| compound | theory | remark | result |
|---|---|---|---|
| junction between β-Al₀.₂₅In₀.₂₅Ga₁.₅O₃ and β-Al₁.₅In₀.₂₅Ga₀.₂₅O₃ on a (010) β-Al₀.₂₅In₀.₂₅Ga₁.₅O₃ substrate | a dielectric-dependent hybrid with spin–orbit coupling | - | band offset CBM(β-Al₁.₅In₀.₂₅Ga₀.₂₅O₃) − CBM(β-Al₀.₂₅In₀.₂₅Ga₁.₅O₃) 0.927 eV; calculated energy gap of β-Al₀.₂₅In₀.₂₅Ga₁.₅O₃ 4.94 eV; calculated energy gap of β-Al₁.₅In₀.₂₅Ga₀.₂₅O₃ 6.07 eV |
| junction between InₓAl₁₋ₓSb (x = 0.5625) and InₓGa₁₋ₓSb (x = 0.1875) on a (110) InAs₀.₅₆₂₅Sb₀.₄₃₇₅ substrate | HSE06 with spin–orbit coupling | - | band offset CBM(In₀.₁₈₇₅Ga₀.₈₁₂₅Sb) − CBM(In₀.₅₆₂₅Al₀.₄₃₇₅Sb) -0.649 eV; band offset VBM(In₀.₅₆₂₅Al₀.₄₃₇₅Sb) − VBM(In₀.₁₈₇₅Ga₀.₈₁₂₅Sb) -0.156 eV; calculated energy gap of In₀.₅₆₂₅Al₀.₄₃₇₅Sb 0.945 eV; calculated energy gap of In₀.₁₈₇₅Ga₀.₈₁₂₅Sb 0.140 eV |
| junction between β-Ga₂O₃ and β-Al₀.₇₅In₀.₅Ga₀.₇₅O₃ on a (010) β-In₀.₂₅Ga₁.₇₅O₃ substrate | a dielectric-dependent hybrid with spin–orbit coupling | - | band offset CBM(β-Al₀.₇₅In₀.₅Ga₀.₇₅O₃) − CBM(β-Ga₂O₃) 0.0699 eV; calculated energy gap of β-Ga₂O₃ 4.86 eV; calculated energy gap of β-Al₀.₇₅In₀.₅Ga₀.₇₅O₃ 4.94 eV |
| junction between GaSb and InₓAl₁₋ₓAs (x = 0.6875) on a (001) InAs substrate | HSE06 with spin–orbit coupling | - | band offset CBM(In₀.₆₈₇₅Al₀.₃₁₂₅As) − CBM(GaSb) -0.514 eV; band offset VBM(GaSb) − VBM(In₀.₆₈₇₅Al₀.₃₁₂₅As) 0.652 eV; calculated energy gap of GaSb 0.610 eV; calculated energy gap of In₀.₆₈₇₅Al₀.₃₁₂₅As 0.749 eV |
| junction between Al₀.₈₇₅Ga₀.₁₂₅As₀.₇₅P₀.₂₅ and Ge on a (110) Ge substrate | HSE06 with spin–orbit coupling | this method failed a lab check: barrier for electrons | band offset CBM(Ge) − CBM(Al₀.₈₇₅Ga₀.₁₂₅As₀.₇₅P₀.₂₅) -0.007 eV |
| junction between Si and Si₁₋ₓGeₓ (x = 0.34375) on a (001) Si₀.₇₁₈₇₅Ge₀.₂₈₁₂₅ substrate | HSE06 with spin–orbit coupling | - | band offset CBM(Si₀.₆₅₆₂₅Ge₀.₃₄₃₇₅) − CBM(Si) 0.291 eV; band offset VBM(Si) − VBM(Si₀.₆₅₆₂₅Ge₀.₃₄₃₇₅) -0.220 eV; calculated energy gap of Si 0.940 eV; calculated energy gap of Si₀.₆₅₆₂₅Ge₀.₃₄₃₇₅ 1.011 eV |
| junction between β-AlInₓGa₁₋ₓO₃ (x = 0.25) and β-(AlₓGa₁₋ₓ)₂O₃ (x = 0.375) on a (001) β-Ga₂O₃ substrate | a dielectric-dependent hybrid with spin–orbit coupling | - | band offset CBM(β-Al₀.₇₅Ga₁.₂₅O₃) − CBM(β-AlIn₀.₂₅Ga₀.₇₅O₃) 0.103 eV; calculated energy gap of β-AlIn₀.₂₅Ga₀.₇₅O₃ 5.706 eV; calculated energy gap of β-Al₀.₇₅Ga₁.₂₅O₃ 5.714 eV |
| Zn0.4375Cd0.5625Se/Cd0.75Mg0.25S on InP(001) | HSE06 with spin–orbit coupling | - | band offset CBM(Cd₀.₇₅Mg₀.₂₅S) − CBM(Zn₀.₄₃₇₅Cd₀.₅₆₂₅Se) 0.152 eV; band offset VBM(Zn₀.₄₃₇₅Cd₀.₅₆₂₅Se) − VBM(Cd₀.₇₅Mg₀.₂₅S) 0.700 eV; calculated energy gap of Zn₀.₄₃₇₅Cd₀.₅₆₂₅Se 1.684 eV; calculated energy gap of Cd₀.₇₅Mg₀.₂₅S 2.536 eV |
| In0.4375Al0.5625As/In0.875Al0.125P on InP(001) | HSE06 with spin–orbit coupling | - | band offset CBM(In₀.₈₇₅Al₀.₁₂₅P) − CBM(In₀.₄₃₇₅Al₀.₅₆₂₅As) -0.144 eV; band offset VBM(In₀.₄₃₇₅Al₀.₅₆₂₅As) − VBM(In₀.₈₇₅Al₀.₁₂₅P) 0.189 eV; calculated energy gap of In₀.₄₃₇₅Al₀.₅₆₂₅As 1.528 eV; calculated energy gap of In₀.₈₇₅Al₀.₁₂₅P 1.573 eV |
| junction between ZnTe and InAs₀.₆₂₅P₀.₂₅Sb₀.₁₂₅ on a (110) GaSb substrate | HSE06 with spin–orbit coupling | this method failed a lab check: barrier for electrons | band offset CBM(InAs₀.₆₂₅P₀.₂₅Sb₀.₁₂₅) − CBM(ZnTe) -1.471 eV |
| junction between AgNbO₃ and KₓNa₁₋ₓTaO₃ (x = 0.5) on a (001) AgNbO₃ substrate | a dielectric-dependent hybrid with spin–orbit coupling | this method failed a lab check: barrier for electrons | band offset CBM(K₀.₅Na₀.₅TaO₃) − CBM(AgNbO₃) 0.715 eV |
| junction between InₓGa₁₋ₓSb (x = 0.3125) and InₓAl₁₋ₓSb (x = 0.5) on a (001) In₀.₂₅Al₀.₇₅Sb substrate | HSE06 with spin–orbit coupling | - | band offset CBM(In₀.₅Al₀.₅Sb) − CBM(In₀.₃₁₂₅Ga₀.₆₈₇₅Sb) 0.597 eV; band offset VBM(In₀.₃₁₂₅Ga₀.₆₈₇₅Sb) − VBM(In₀.₅Al₀.₅Sb) 0.192 eV; calculated energy gap of In₀.₃₁₂₅Ga₀.₆₈₇₅Sb 0.255 eV; calculated energy gap of In₀.₅Al₀.₅Sb 1.04 eV |
| junction between InAs₁₋ₓPₓ (x = 0.3125) and InₓGa₁₋ₓAs (x = 0.8125) on a (110) InAs₀.₆₈₇₅P₀.₃₁₂₅ substrate | HSE06 with spin–orbit coupling | - | band offset CBM(In₀.₈₁₂₅Ga₀.₁₈₇₅As) − CBM(InAs₀.₆₈₇₅P₀.₃₁₂₅) -0.128 eV; band offset VBM(InAs₀.₆₈₇₅P₀.₃₁₂₅) − VBM(In₀.₈₁₂₅Ga₀.₁₈₇₅As) -0.120 eV; calculated energy gap of InAs₀.₆₈₇₅P₀.₃₁₂₅ 0.606 eV; calculated energy gap of In₀.₈₁₂₅Ga₀.₁₈₇₅As 0.358 eV |
| junction between Hg₀.₃₇₅Zn₀.₆₂₅S₀.₆₂₅Se₀.₃₇₅ and CdₓMg₁₋ₓS (x = 0.375) on a (001) ZnSe substrate | HSE06 with spin–orbit coupling | - | band offset CBM(Cd₀.₃₇₅Mg₀.₆₂₅S) − CBM(Hg₀.₃₇₅Zn₀.₆₂₅S₀.₆₂₅Se₀.₃₇₅) 0.821 eV; band offset VBM(Hg₀.₃₇₅Zn₀.₆₂₅S₀.₆₂₅Se₀.₃₇₅) − VBM(Cd₀.₃₇₅Mg₀.₆₂₅S) 0.991 eV; calculated energy gap of Hg₀.₃₇₅Zn₀.₆₂₅S₀.₆₂₅Se₀.₃₇₅ 1.563 eV; calculated energy gap of Cd₀.₃₇₅Mg₀.₆₂₅S 3.375 eV |
| junction between KₓAg₁₋ₓNbO₃ (x = 0.5) and K₀.₅Na₀.₅Nb₀.₂₅Sb₀.₇₅O₃ on a (001) NaNbO₃ substrate | a dielectric-dependent hybrid with spin–orbit coupling | this method failed a lab check: barrier for electrons | band offset CBM(K₀.₅Na₀.₅Nb₀.₂₅Sb₀.₇₅O₃) − CBM(K₀.₅Ag₀.₅NbO₃) 0.472 eV |
| junction between AlₓGa₁₋ₓP (x = 0.8125) and AlP on a (001) GaP substrate | HSE06 with spin–orbit coupling | - | band offset CBM(AlP) − CBM(Al₀.₈₁₂₅Ga₀.₁₈₇₅P) -0.110 eV; band offset VBM(Al₀.₈₁₂₅Ga₀.₁₈₇₅P) − VBM(AlP) 0.106 eV; calculated energy gap of Al₀.₈₁₂₅Ga₀.₁₈₇₅P 2.208 eV; calculated energy gap of AlP 2.204 eV |